First-principles data

GFN1-xTB (tight binding) predicts that AlB7As8 (Imm2, orthorhombic) has a unit-cell volume of 554.9 Å³, a number of atoms in the cell of 32 and a volume per atom of 17.34 Å³.

r2SCAN predicts that Cs3MoO3H3 (R3, rhombohedral) has a unit cell volume (hexagonal axes, Z = 3) of 614.8 Å³.

revPBE predicts that bcc Fe (Im-3m, cubic) has a volume of the conventional unit cell of 23.42 Å³, a number of atoms in the cell of 2 and a volume per atom of 11.71 Å³.

PBEsol gives V3Te (Pm-3m, cubic) a conventional cell volume (Z = 1) of 58.40 Å³.

r2SCAN predicts that Nb2MoAu2 (I4/mmm, tetragonal) has a unit-cell volume of 171.4 Å³, a number of formula units Z of 2 and a volume per atom of 17.14 Å³.

PET-OMAD-S (machine-learned potential) gives Ga5Sb3Se3 (Pmm2, orthorhombic) a unit-cell volume of 304.3 Å³ and a number of atoms in the cell of 11.

r²SCAN+rVV10 predicts that gamma-PdCl2 (P21/c) has a cell volume of 130.0 Å³, a number of formula units Z of 2 and a volume per atom of 21.67 Å³.

PBEsol predicts that MgZn3S3Se (P3m1) has a conventional cell volume (8 atoms) of 166.6 Å³ and a volume per atom of 20.83 Å³.

r2SCAN gives beta-K2SO4-type K2SeO4 a volume of the unit cell (Z = 4) of 473.2 Å³.

r2SCAN gives TmRuZn (Imma) a conventional cell volume (Z = 4) of 207.6 Å³ and a volume per atom of 17.30 Å³.

AM05 gives LaYAgZn (F-43m, cubic) a unit cell volume (Z = 4) of 385.0 Å³.

PBEsol gives Sr2Ag (Pnnm, orthorhombic) a volume of the conventional unit cell of 249.0 Å³ and a number of formula units Z of 2.

MS0 predicts that Ga5AlN5As (P3m1, trigonal) has a volume of the conventional unit cell of 154.1 Å³ and a number of atoms in the cell of 12.

r²SCAN+SOC predicts that W5Nb3 (P-4m2, tetragonal) has a unit cell volume (8 atoms) of 135.7 Å³.

r2SCAN predicts that Ti5VFe4 (P4/mmm, tetragonal) has a cell volume V of 132.9 Å³, a number of formula units Z of 1 and a volume per atom of 13.29 Å³.

r²SCAN+rVV10 predicts that AgCdSb (F-43m, cubic) has a volume of the unit cell of 284.6 Å³ and a number of formula units Z of 4.